{"compound": "CeCuIn2", "space_group": "Cmcm", "method": "SevenNet-l3i5 (machine-learned potential)", "remark": "doubtful: it relaxed to a cell whose proportions differ from the given one's by over 8%", "unit-cell volume (16 atoms) [Å³]": 367.3}
{"compound": "Nb5Ge3", "space_group": "I4/mcm", "method": "r2SCAN+D3", "unit-cell volume [Å³]": 525.1, "number of atoms in the cell": 32, "volume per atom [Å³]": 16.41}
{"compound": "B20 iron germanide", "space_group": "P2_13", "method": "r2SCAN+rVV10", "unit-cell volume [Å³]": 101.4, "number of atoms in the cell": 8}
{"compound": "tetragonal NiAl2", "space_group": "I4/mmm", "method": "PW91", "unit-cell volume [Å³]": 80.68, "number of atoms in the cell": 6, "volume per atom [Å³]": 13.45}
{"compound": "CoFe3", "space_group": "C2/m", "method": "PBE", "unit-cell volume (8 atoms) [Å³]": 85.01, "volume per atom [Å³]": 10.63}
{"compound": "Hf8FeCoZn2", "space_group": "I4/mmm", "method": "SevenNet-0 (machine-learned potential)", "unit-cell volume (Z = 2) [Å³]": 451.9}
{"compound": "PtPbF6", "space_group": "R-3", "method": "optB88-vdW", "unit-cell volume (hexagonal axes) [Å³]": 377.6, "number of formula units Z": 3}
{"compound": "cubic RbKCd2F6", "space_group": "Fm-3m", "method": "PBE", "unit-cell volume (40 atoms) [Å³]": 720.8}
{"compound": "orthorhombic NiCo3O4", "space_group": "Pmn2_1", "method": "r2SCAN+U", "unit-cell volume (Z = 2) [Å³]": 189.3}
{"compound": "Rb2MgCl2Br2", "space_group": "I4/mmm", "method": "r2SCAN", "unit-cell volume [Å³]": 429.1, "number of formula units Z": 2}
{"compound": "tetragonal Zr3TiCo4Ni4Zn4", "space_group": "I-42m", "method": "SevenNet-0 (machine-learned potential)", "remark": "doubtful: it relaxed to a cell whose proportions differ from the given one's by over 8%", "unit-cell volume (32 atoms) [Å³]": 437.6}
{"compound": "rhombohedral Mn3CrFe3Co4Si5", "space_group": "R3m", "method": "MACE-MPA-0 (machine-learned potential)", "unit-cell volume (hexagonal axes, 48 atoms) [Å³]": 519.0, "volume per atom [Å³]": 10.81}